{"compound": "AgMg₂₃Cd₇GaO₃₂", "space_group": "Cm", "method": "r2SCANh", "unit-cell volume (Z = 2) [Å³]": 1626}
{"compound": "Ba₂ZnTe₂F₂", "space_group": "P4̄m2", "method": "r²SCAN", "unit-cell volume [Å³]": 187.8, "number of formula units Z": 1, "volume per atom [Å³]": 26.83}
{"compound": "Hg₄ZnS₂Te₃", "space_group": "R3m", "method": "GGA-PBE", "unit-cell volume (hexagonal axes) [Å³]": 939.6, "number of atoms in the cell": 30}
{"compound": "In₂GaAl₂As₅", "space_group": "R3m", "method": "GGA-PBEsol", "unit-cell volume (hexagonal axes, 30 atoms) [Å³]": 747.9}